First-principles data

CdTiO₃ (Pmc2₁, #26) by DFT (r2SCAN) → hole Fröhlich coupling constant 3.91, E_bind of the hole polaron 313 meV, polaron-renormalized hole effective mass 8.6 mₑ, average LO phonon energy 76 meV
LaY₅N₆ (C2/m, #12) by DFT (r2SCAN) → hole Fröhlich coupling constant 1.13, E_bind of the hole polaron 72 meV, polaron-renormalized hole effective mass 0.76 mₑ, average LO phonon energy 63 meV
H-type La₂Si₂O₇ (P-1, #2) by DFT (r2SCAN) → hole Fröhlich coupling constant 10.6, average LO phonon energy 56 meV
La₂InRhO₆ (P2₁/c, #14) by DFT (r2SCAN) → hole Fröhlich coupling constant 3.16, E_bind of the hole polaron 175 meV, polaron-renormalized hole effective mass 4.4 mₑ, average LO phonon energy 53 meV